With PBEsol, we obtain for BaLaMg5Si3 (Imm2) a volume of the conventional unit cell of 939.1 Å³, a number of formula units Z of 4 and a volume per atom of 23.48 Å³. Calculations on Ba8Mn8O21 (Pm) with r2SCAN yield a volume of the conventional unit cell of 519.5 Å³ and a number of atoms in the cell of 37. Calculations on Ta2Ni (I4/mmm) with vdW-DF-C09 yield a volume of the conventional unit cell of 91.45 Å³, a number of formula units Z of 2 and a volume per atom of 15.24 Å³. With AM05, we obtain for ordered Sn0.0625Ge0.3125Si0.625 (P1) a volume of the conventional unit cell of 351.7 Å³ and a number of atoms in the cell of 16. Calculations on W2MoS2Se2Te2 (P3m1) with r2SCAN+D3(BJ) yield a volume of the conventional unit cell (Z = 1) of 195.3 Å³ and a volume per atom of 21.70 Å³. Calculations on SrSn2F6 (C2/c) with r2SCAN yield a volume of the conventional unit cell of 612.7 Å³ and a number of atoms in the cell of 36. Calculations on Zn5Ir6Al (Immm) with r2SCAN yield a volume of the conventional unit cell of 324.1 Å³ and a number of formula units Z of 2. With PET-MAD-S 1.6 (machine-learned potential), we obtain for Zn4SiGe3N8 (P1) a volume of the conventional unit cell (16 atoms) of 177.1 Å³.